Q: What does PET-OMAD-S (machine-learned potential) give for trigonal GaAlN2 in P3m1 (biaxial ε_∥ = +3%, (0001) plane)?
A: The cell volume per atom is 11.4 Å3/atom.